Simulation summary

Within HSE06 with spin-orbit coupling, AgBiO₂ (#29) is found to have a Rashba character of the spin texture around the conduction band minimum in HSE06 of 39 %, a proportion of conduction band edge spin polarization along one axis, HSE06 hybrid functional of 99 %, a HSE06-calculated overall uniaxial share of spin polarisation at the conduction band edge of 98 %, a HSE06 VBM valley splitting of 0.000 meV and a HSE06 lowest direct band gap minus fundamental band gap, both including spin–orbit coupling of 0.00 eV.